r2SCAN+U gives Ni₂O₆SbY (space group R3, #146) a spontaneous polarization of 81.9 μC/cm², an upper-bound estimate of the polarization reversal barrier E_b of 205 meV per atom, a polar double-well depth (upper bound) of 61.6 meV per atom, an upper bound on the theoretical polarization switching field of 115 MV/cm and an energy difference ΔE (non-polar reference minus polar structure) of 61.6 meV per atom.

r2SCAN+rVV10, at 0 K, by one route gives BrI₂Li₂Rb (space group Pmn2₁, #31) a spontaneous polarization of 16.9 μC/cm².